{"formula": "Rb3K3CrI8", "sg": "C2/m", "xc": "r²SCAN+U+rVV10", "average chromium spin moment with its induced spin polarisation included [Bohr magnetons]": 4}
{"formula": "Sc3CoPd2", "sg": "P4/mmm", "xc": "DFT-r2SCAN", "C11 [GPa]": 170, "C12 [GPa]": 85.0, "C13 [GPa]": 79.8, "C33 [GPa]": 193, "C44 [GPa]": 49.9, "C66 [GPa]": 51.6}